DFT results

Be₃Cd₁₂As₂Se₁₃ (space group P1, #1), dopants on nearby sites / HSE12 (remark: doubtful: it includes the strain energy of another functional's geometry) / binding energy Eb of the defect pair (negative for attraction): -1.319 eV
Ga₇SeN₈ (space group Cm, #8), middle dopant pair / DFT-r2SCAN / binding energy Eb of the defect pair (negative for attraction): -1.309 eV